Computed values

PET-OMat-S (machine-learned potential) gives FeTaTi2 [I4/mmm, tetragonal] a unit-cell volume of 246.2 Å³, a number of formula units Z of 4 and a volume per atom of 15.39 Å³. r2SCAN meta-GGA predicts that Co3RhNb2 [R-3m, rhombohedral] has a unit-cell volume (hexagonal axes) of 237.1 Å³ and a number of atoms in the cell of 18. r2SCAN meta-GGA gives RhNi3Zr4 [Pmm2, orthorhombic] a unit-cell volume of 135.9 Å³ and a number of atoms in the cell of 8. r²SCAN+rVV10 gives NbScSr2O6 [P21/c, monoclinic] a unit-cell volume of 259.8 Å³ and a number of atoms in the cell of 20. r²SCAN+U predicts that V7O13 [P1] has a unit-cell volume of 403.2 Å³, a number of atoms in the cell of 40 and a volume per atom of 10.08 Å³. PET-MAD-S 1.6 (machine-learned potential) predicts that SnTiSr2O6 [I4/m, tetragonal] has a unit-cell volume of 252.0 Å³ and a number of atoms in the cell of 20. non-SCC DFTB (tight binding) predicts that alpha-cristobalite SiO2 [P43212, tetragonal] has a unit-cell volume (12 atoms) of 162.2 Å³. r2SCAN meta-GGA gives NaHgSe [C2/m] a unit-cell volume of 343.6 Å³, a number of atoms in the cell of 12 and a volume per atom of 28.63 Å³. r2SCAN meta-GGA gives Ga9Ir2Ru3Gd2 [I4/mmm, tetragonal] a unit-cell volume (Z = 2) of 512.3 Å³. GGA-PBEsol predicts that Ti2ZrCaO7 [C2, monoclinic] has a unit-cell volume of 306.3 Å³, a number of atoms in the cell of 22 and a volume per atom of 13.92 Å³. GGA-PBEsol predicts that GaAl2YN4 [Pmm2, orthorhombic] has a unit-cell volume (8 atoms) of 98.20 Å³. DFT-LDA gives Re5Nb [Cmmm, orthorhombic] a unit-cell volume (Z = 2) of 179.1 Å³.